First-principles data

r2SCAN+rVV10 gives C24H16Cu4N30 in #2 a single-crystal elastic constant C45 of -2.3 GPa, a single-crystal elastic constant C46 of 0.7 GPa and a single-crystal elastic constant C56 of -1.1 GPa.
r2SCAN gives Pr2Te4O11 in #15 an RMS atomic displacement (Pr, a axis, 298 K) of 0.071 angstrom, a b-axis RMS displacement of Pr at 298 K of 0.083 angstrom, a root-mean-square displacement of praseodymium along the c axis at 298 K of 0.087 angstrom, an RMS atomic displacement (Te, a axis, 298 K) of 0.089 angstrom, a b-axis RMS displacement of Te at 298 K of 0.088 angstrom and a root-mean-square displacement of tellurium along the c axis at 298 K of 0.086 angstrom.
r2SCAN gives Ba3AuZn in #11 (remark: metallic, and in good metals electrons carry most of the heat) a Pugh's ratio B/G of 2.03, a longitudinal elastic wave velocity (vl) of 2.18 km/s, a shear wave velocity of 1.19 km/s, a mean acoustic wave velocity of 1.33 km/s, a Debye temperature (ΘD) of 113 K and a minimal lattice thermal conductivity (k_min) of 0.21 W/(m K).
r2SCAN+U predicts that Zn2CoPoO6 in C2/c has a site-resolved magnetic moment (Co) of 2.62 μB.
r2SCAN with HSE06 band edges predicts that Pb on Li's site in Li8PbO6 in R-3 (site 6c at 0 0 0.35, in the growth that favours it most) (remark: further charges may be stable) has a defect formation energy at the valence band maximum (q = +3) of -4.16 eV and a defect formation energy at the valence band maximum (q = +2) of -2.15 eV.
r2SCAN, quasi-harmonic to first order predicts that Ca3VN3 in Cmcm has a r²SCAN orientation-averaged coefficient of linear thermal expansion at 300 K of 10.9 ×10⁻⁶ K⁻¹, a mean αL (r²SCAN, 300–1000 K) of 12.1 ×10⁻⁶ K⁻¹, a r2SCAN Grüneisen parameter γ at 300 K of 1.44 and a thermal pressure coefficient αK_T at 300 K calculated with r²SCAN of 3.02 MPa/K.
r2SCAN with HSE06 band edges gives a substitutional La impurity at the Sr site (La_Sr) in matlockite-type strontium chloride fluoride in #129 an unpaired-electron count n_unp at a net charge of +1 of 0.00 and an unpaired-electron count n_unp at a net charge of 0 of 1.
r2SCAN gives Sr2PaP3 in #12 a clamped-ion permittivity ε∞ computed with the r2SCAN functional of 9.90.
HSE06 gives the Sr-Lu pair (Sr_Hf–Lu_Hf) in baddeleyite-type hafnium(IV) oxide a binding energy Eb ((Lu_Hf-Sr_Hf)′′′ formed from Lu_Hf′ + Sr_Hf′′, positive if bound) of -0.37 eV.
r2SCAN gives a (010)-oriented Na3GeTe3 surface in #14 a VBM depth below vacuum of 4.64 eV.
HSE06 gives CoVS2 in #62 a calculated energy gap for one spin direction of 0.93 eV.
HSE06 gives AgBTeSe in #24 a highest zone-center phonon frequency of the computed cell of 587.4 cm^-1.
r2SCAN predicts that Mg2FeIrGe2 in #72 has a calculated energy band gap of 0.00 eV.
r2SCAN gives MnPt2Zn8 in #71 an average Bader volume per Mn atom of 12.4 Å^3, an average Bader volume per Pt atom of 21.0 Å^3 and an average Bader volume per Zn atom of 13.1 Å^3.
r2SCAN predicts that RbSc2Cl7 in #65 (-1.5% isotropic strain within the (001) plane) has a softest optical mode frequency at q = 0 (negative if unstable) of 38.38 cm^-1, a mean electronic dielectric constant ε∞ of 3.489 and a directionally averaged long-wavelength refractive index of 1.868.
HSE06 predicts that Sr on Cs's site in CsOH·2H2O in Pca21 (site 4a at 0.15 0.4 0.39) has a (+/0) charge transition level above the VBM of 6.02 eV, a donor ionization energy (+/0) of 0.41 eV, an acceptor ionization energy (0/-) of 6.17 eV and a (0/-) charge transition level below the CBM of 0.26 eV.
r2SCAN+rVV10 predicts that titanium lanthanum oxide glass (La/(Ti+La) = 0.14) (remark: a learned potential made the glass) has an optical dielectric constant of 5.35 and a zero-frequency dielectric constant of 32.3.
r2SCAN+rVV10 gives SbTe in #225 an ωp,a of 10.52 eV, a plasma frequency for light polarized along b of 10.52 eV, an ωp (E ∥ c) of 10.52 eV and a ħω_p (largest principal component) of 10.52 eV.
r2SCAN gives Zr3NiO in Cmcm (at 600 K) (remark: metallic, and in good metals electrons carry most of the heat; by r2SCAN, their part is 11 W/(m K) at 300 K; the lattice part leaves out scattering by electrons, so may be too high) a phononic part of the thermal conductivity of 3.7 W/(m K), a lattice contribution to thermal conductivity in the isotopically pure limit of 3.7 W/(m K), a phonon thermal conductivity for a grain size of 100 nm of 2.8 W/(m K), a lattice heat diffusivity of 1.4 mm²/s, a CV/V of 2.52 MJ/(m³ K) and a heat-capacity-weighted anharmonic phonon linewidth as a percentage of frequency of 3.8.
HSE06 predicts that a substitutional Al impurity at the W site (Al_W) in 2H-tungsten(IV) selenide (remark: further charges may be stable) has an E_ZPL (electron capture, initial charge 0) of 0.96 eV, a Franck–Condon shift for electron capture at charge 0 of 0.06 eV, a luminescence band maximum for radiative capture of an electron by the defect with charge 0 of 0.89 eV and a PL FWHM (300 K, electron capture, initial charge 0) of 0.13 eV.
r2SCAN+rVV10 predicts that a hexagonal WN(0001)/tetragonal Zr3GeO8(101) junction has a d_min (film–substrate) of 1.91 angstrom and an interface dipole Δ of 2.09 eV.
r2SCAN+rVV10 gives CsHgScCl6 in P312 an average Bader volume per Cs atom of 39.1 Å^3, an average Bader volume per Hg atom of 19.8 Å^3, an average Bader volume per Sc atom of 9.7 Å^3 and an average Bader volume per Cl atom of 32.8 Å^3.
r2SCAN predicts that a (013)-oriented Sc3As2 surface in #62 (remark: on (013), N next to Sc, H to As and Sc) has a r2SCAN NH3* dissociation barrier of 0.64 eV, an E_ads(dissociated NH3, adjacent fragments, r2SCAN) of -1.51 eV and a r2SCAN TS energy for NH3 dissociation relative to the gas-phase molecule and clean surface of -0.592 eV.
r2SCAN predicts that ZrNiAuAl in #164 has a B0 of 153 GPa.
HSE06 + spin-orbit coupling predicts that In0.125Ga0.875As/AlAs on GaAs(001) has a conduction band step from the first layer to the second layer of 0.248 eV, a valence band step from the second layer to the first layer of 0.634 eV, a calculated band gap of the first layer of 1.09 eV and a calculated band gap of the second layer of 1.97 eV.
rVV10 gives Mo2S3Te in #26 (remark: without LO-TO splitting) an ω_max(Γ) of 414 cm^-1.
r2SCAN shifted to the HSE06 gap predicts that Ca10(CO3)(PO4)6 in #1 has a refractive index extrapolated to infinite wavelength of 1.66, an ε∞ of 2.76, a n(589 nm) of 1.67, a zero-frequency electronic birefringence Δn(0) of 0.015, a birefringence at 589 nm of 0.016 and an Abbe number (νd) of 72. Experimentally, Ca10(CO3)(PO4)6 (podolite) has a refractive index of 1.63 (single crystal, at 589 nm).
HSE06 predicts that Ac2CoPuO8 in #2 has a magnitude of the largest Co magnetic moment within atomic spheres of 1.72 μB and a magnitude of the largest Pu magnetic moment within atomic spheres of 1.12 μB.
r2SCAN predicts that Ca4Cu5Si3 in Cm has a Cu 3d electron count per atom (filled states) of 9.8, a band center ε_3d − EF of occupied Cu states of -3.23 eV, a Si 3p electron count per atom (filled states) of 3.8 and a band center ε_3p − EF of occupied Si states of -2.79 eV.
r2SCAN predicts that V3PtN in #221 has a B0 of 226 GPa.
r2SCAN predicts that BaIr2Ga5 in #71 has an E_form of -0.56 eV per atom.
r2SCAN+U predicts that vanadium trifluoride in #14 has a DOS effective mass md* of the conduction band of 8.6 m_0, an electron effective density of states (Nc) at 300 K of 6.3e+20 per cm³, an energy offset of the next same-spin conduction band of 0.00 eV, an energy offset to the CBM of the other spin channel of 1.26 eV, a hole mass of 9.1 m_0 and an effective hole mass for density of states calculations of 6.6 m_0.